crystal; space group; method; remark; magnetic moment [μB/formula unit]
Zr2Pd; I4/mcm, #140; r²SCAN+rVV10; -; 0.00
9R-cesium nickel fluoride; -; r²SCAN+U; -; 0.00
MoCrFe4; F-43m; DFT-r2SCAN; -; 11.91
Mn6SnGeC2; P4/mmm; PW91; another spin order may be lower; 6.26